First-principles data

With r2SCAN, of the electrons alone, we obtain for β-GaO(OH) (space group Pmn21) a refractive index of 1.909 and a birefringence of 0.014. Experiment gives GaO(OH) (Pnma) a refractive index of 1.827 (at 589 nm). With r2SCAN, of the electrons alone, at long wavelengths, we obtain for TbBiNb2O8 (terbium bismuth niobium oxide) (space group C2, monoclinic) a refractive index of 2.298 and a birefringence of 0.168. Calculations on KNaS (potassium sodium sulfide) (space group Pnma, orthorhombic) with r2SCAN, of the electrons alone, at long wavelengths yield a refractive index of 1.823 and a birefringence of 0.014. With r2SCAN, of the electrons alone, we obtain for K2CdI2F2 (space group I4/mmm, tetragonal) a refractive index of 1.781 and a birefringence of 0.152. With r2SCAN, of the electrons alone, we obtain for LiTlO2 (space group R-3m) a refractive index of 2.239 and a birefringence of 0.291. With r2SCAN, of the electrons alone, at long wavelengths, we obtain for GaPO4 (space group P21/c, monoclinic) a refractive index of 1.611 and a birefringence of 0.033. When GaPO4 (cristobalite type) is measured, the refractive index is 1.56 (at 589 nm). Calculations on RhAsTe (space group P213, cubic) with r2SCAN, of the electrons alone, at long wavelengths yield a refractive index of 4.692 and a birefringence of 0.000. With r2SCAN, of the electrons alone, at long wavelengths, we obtain for Sc3Ti4Ta3O20 (scandium titanium tantalum oxide) (space group Cmmm, orthorhombic) a refractive index of 2.374 and a birefringence of 0.184. With r2SCAN, of the electrons alone, we obtain for KLi2In2As3 (potassium lithium indium arsenide) (space group P-4m2, tetragonal) a refractive index of 3.042 and a birefringence of 0.275. Calculations on LaZnPO (space group P4/nmm, tetragonal) with r2SCAN, of the electrons alone, at long wavelengths yield a refractive index of 2.862 and a birefringence of 0.368. With r2SCAN, of the electrons alone, at long wavelengths, we obtain for Ca4SmO(BO3)3 (space group Cm, monoclinic) a refractive index of 1.744 and a birefringence of 0.034. With r2SCAN, of the electrons alone, at long wavelengths, we obtain for LiSr3TaO6 (lithium strontium tantalum oxide) (space group R-3c, rhombohedral) a refractive index of 1.920 and a birefringence of 0.021. With r2SCAN, of the electrons alone, at long wavelengths, we obtain for La2ZnSi3O10 (space group P-1, triclinic) a refractive index of 1.886 and a birefringence of 0.078. With r2SCAN, of the electrons alone, at long wavelengths, we obtain for Pb2PoSe (space group R-3m, rhombohedral) a refractive index of 4.880 and a birefringence of 0.121. Calculations on Ca4Ga3Al3O12Te (space group P-43n) with r2SCAN, of the electrons alone, at long wavelengths yield a refractive index of 1.724 and a birefringence of 0.000. Calculations on YCoO3 (space group Pnma) with r2SCAN, of the electrons alone, at long wavelengths yield a refractive index of 2.854 and a birefringence of 0.093.